{"formula": "tetragonal Pd₂SrP₂", "sg": "I4/mmm", "xc": "SevenNet-0 (machine-learned potential)", "cell volume V (10 atoms) [Å³]": 180.4}
{"formula": "rhombohedral Cu₆Ag", "sg": "R3̄", "xc": "DFT-r2SCAN", "cell volume V (hexagonal axes, Z = 3) [Å³]": 258.6, "volume per atom [Å³]": 12.31}